Calculated properties

Within r2SCAN+rVV10, a film of hexagonal Ti(10-11) on NiAs-type RhTe(10-10) is found to have a work of separation of 3.47 J m⁻², a minimum distance across the interface d_min of 2.43 Å and a contact potential across the interface of -0.65 eV.

CsRbSe2SnTe (C2/m, No. 12) was studied in r2SCAN+rVV10, where its V/N equals 40.6 A^3/atom.

Within r2SCAN+rVV10, Ga2Te5 (C2/m) is found to have a ΔE_hull of 7 meV atom⁻¹, an E_coh of 2.94 eV per atom, a density of 5.76 g/cm³ and a formation enthalpy with spin-orbit coupling of -0.274 eV per atom. Measurements on Ga2Te5 (tetragonal, I4/m) find a density of 5.85 g/cm³.

Within r2SCAN+U, Mn2O5Sr2 (Pbam, No. 55) is found to have a me* of 1.40 m_0.

Within r2SCAN, Np3O12PtRb2 (R-3m, No. 166) is found to have a modulus of the Np atomic spin moment with SO coupling of 0.92 μ_B and a total spin magnetization with SOC of 0.95 μB per formula unit.

ordered Mg0.2Cd0.8O (I-4, No. 82) was studied in r2SCAN + SOC (remark: The undoped crystal's own electrons and holes change the coefficient by 10 μV/K or more up to 10¹⁸ per cm³ at 600 K and up to 10¹⁹ at 900 K, and the second set's often at heavier doping and lower temperature too. Those values, of which some even have their sign reversed, hang on the gap, and on giving electrons and holes the same relaxation time. r2SCAN usually makes a gap too narrow. HSE06 gives these bands a gap of 1.62 eV), where its intrinsic conductivity normalised by the relaxation time τ at 600 K equals 0.014 ×10¹⁸ per Ω m s and its intrinsic conductivity normalised by the relaxation time τ at 900 K equals 0.22 ×10¹⁸ per Ω m s.

Sb3ScSr3 (P21/c, No. 14) was studied in r2SCAN+rVV10, where its V/N equals 35.9 A^3/atom.

Within r2SCAN+rVV10, Er6MnTe2 (P-62m, No. 189) is found to have a Bader partial charge averaged over Er sites of 0.96 e, a Bader partial charge averaged over Mn sites of -2.29 e and a Bader partial charge averaged over Te sites of -1.73 e.